{"formula": "BaTe2", "sg": "Pnma", "xc": "r²SCAN with spin–orbit coupling", "remark": "The undoped crystal's own electrons and holes change the coefficient by 10 μV/K or more up to 10¹⁸ per cm³ at 600 K and up to 10¹⁹ at 900 K, and the second set's often at heavier doping and lower temperature too. Those values, of which some even have their sign reversed, hang on the gap, and on giving electrons and holes the same relaxation time. r2SCAN usually makes a gap too narrow. HSE06 gives these bands a gap of 0.76 eV", "conductivity-to-relaxation-time ratio (undoped, c direction, 300 K) [×10¹⁸ per Ω m s]": 1.8e-05, "conductivity-to-relaxation-time ratio (undoped, c direction, 600 K) [×10¹⁸ per Ω m s]": 0.012, "conductivity-to-relaxation-time ratio (undoped, c direction, 900 K) [×10¹⁸ per Ω m s]": 0.11}